Calculated properties

Calculations on Ca$_{4}$PdN$_{3}$ (Amm2) with r2SCAN+rVV10 yield a cell volume per atom of 19.4 A^3/atom.
With PET-MAD-S 1.6 (machine-learned potential), we obtain for LiBC (P6$_{3}$/mmc) (at 6 GPa) a cell volume per atom of 7.2 A^3/atom.